{"formula": "ordered Ga0.875Al0.125As", "sg": "F-43m", "case": "Al-on-Ga antisite defect, site 24g at 0.0 0.25 0.25, in the growth that favours it most", "xc": "r2SCAN with HSE06 band edges", "formation energy with the Fermi level at midgap [eV]": 0.02}
{"formula": "Ba3SrO4", "sg": "Cmmm", "case": "Sr on Ba's site, site 4f at 0.25 0.25 0.5, in the growth that favours it most", "xc": "r2SCAN with HSE06 band edges", "remark": "Its formation energy is below zero at every Fermi level, so either the crystal takes up this defect in bulk, or a competing phase that would limit it isn't listed", "formation energy with the Fermi level at midgap [eV]": -0.15}
{"formula": "CuPdSbS3", "sg": "P212121", "case": "Te on Sb's site, in the growth that favours it most", "xc": "r2SCAN with HSE06 band edges", "formation energy with the Fermi level at midgap [eV]": 0.33}
{"formula": "SnGeO4", "sg": "I41md", "case": "Ho on Sn's site, in the growth that favours it most", "xc": "r2SCAN with HSE06 band edges", "remark": "further charges may be stable", "formation energy with the Fermi level at midgap [eV]": 2.68}